Computed values

[r2SCAN+rVV10] As3LaZn3 in Pnma, orthorhombic: unit cell volume = 589.4 Å³, number of formula units Z = 4
[CHGNet 0.3.0+D3(BJ) (machine-learned potential)] CuO4W in P-1, triclinic: cell volume V (12 atoms) = 135.6 Å³
[rev-vdW-DF2] GeRu2Si in Fm-3m, cubic: unit cell volume = 214.6 Å³, number of formula units Z = 4
[HSE06] Ti2MoGe2Si4 in C222: unit-cell volume = 254.8 Å³, number of atoms in the cell = 18
[PET-OMat-S (machine-learned potential)] Al2In4N3P3 in Cm, monoclinic: volume of the unit cell = 447.5 Å³, number of atoms in the cell = 24
[r²SCAN] Al2C2CrNb3 in P3m1, trigonal: volume of the unit cell = 109.4 Å³, number of atoms in the cell = 8
[r²SCAN] HfNbO8Si2 in P2, monoclinic: unit-cell volume (12 atoms) = 129.2 Å³
[r2SCAN+rVV10] Cl3RbSc in Imma, orthorhombic: unit cell volume (20 atoms) = 525.6 Å³, volume per atom = 26.28 Å³